DFT results

Task: estimate the B1WC result for As1 In3 P2 [I-4m2, tetragonal] (remark: doubtful: it includes the strain energy of another functional's geometry).
Answer: energy relative to the P-4m2 order with 44% unlike pairs 0.037 meV/atom